DFT results

When orthorhombic TaNi2Cu [Pmmn] is calculated with r²SCAN, the formation energy is -0.21 eV per atom.